Within r2SCAN+rVV10, Mn2FePtPd2 (P4mm) (remark: not the ground state) is found to have a net moment per formula unit of 12.65 μB. LiZn2AlSe4 (I-42m) was studied in r2SCAN, where its total magnetic moment equals 0.00 μB per formula unit. Within r2SCAN, AuCa₂Si₂ (C2/m) is found to have a total spin moment per formula unit of 0.00 μB. Within PBE, CsCl-type ReTi is found to have a net magnetic moment per f.u. of 0.00 Bohr magnetons. V₃Zn (Cmmm) was studied in r2SCAN, where its magnetic moment per formula unit equals 0.00 μB. FrN₄ (P6/mmm) was studied in r2SCAN+rVV10, where its total spin moment per formula unit equals 0.99 μB. Be₂Co₃NiSi₂ (Pn3̄m) was studied in r2SCAN (remark: the magnetic order is undecided), where its total magnetic moment equals 1.29 μB per formula unit. CrN₃Ti₂ (Immm) was studied in r2SCAN, where its total magnetic moment equals 2.06 μB per formula unit.